Q: What does LDA give for tetragonal NaGaGeS4 (I-4, No. 82)?
A: The mean electron mass is 0.40 electron masses.